cadmium chloride (R-3m, rhombohedral), T/K = 300
functional: r2SCAN+rVV10
100 × F_cubic/F_harmonic at classical thermal displacements: 25
percent of heat-carrying phonon scattering due to four-phonon processes: 14
coherence contribution to lattice thermal conductivity in percent: 5